| formula | symmetry | system | method | result |
|---|---|---|---|---|
| 2H-lead(II) iodide | P-3m1, no. 164 | sheet, 1 monolayer | PET-MAD-S 1.6+D3(BJ) (machine-learned potential) | energy of cleavage 0.2 J/m^2 |
| monoclinic Ca2VTcO6 | P21/c, no. 14 | - | r²SCAN+U | E_f -2.7 eV per atom |
| silver | - | (001) film, roughly 10 Å in thickness, outermost Ag sites occupied by Au | RPBE | work function 4.8 eV |
| KScBrCl2 | Cmcm | - | r²SCAN+rVV10 | ρ_calc 2.89 g cm⁻³; energy relative to competing phases 41 meV atom⁻¹; atomization energy per atom 3.97 eV per atom; DOS at the Fermi level 0.39 per eV per atom |
| TiTaAl6 | P4/mmm | - | LAK | density of states N(E) averaged over approximately EF ± 0.4 eV 0.280 states/eV per atom |
| orthorhombic RbFeZnP2 | Cccm, no. 66 | - | DFT (r2SCAN) | maximum on-site magnetic moment 2.90 Bohr magnetons; magnetization 0.00 T; energy gain of the FM state over the most stable alternative spin configuration -414.8 meV per magnetic atom |
| monoclinic SnSi2O6 | C2, no. 5 | under biaxial strain of -2.4% in the (001) plane | HSE06@PBE | computed minimum direct band gap 5.296 eV |
| NiAgIr2 | P4/mmm | - | DFT (LDA) | lowest optical-branch frequency at the BZ center (negative for an imaginary mode) 115.7 1/cm |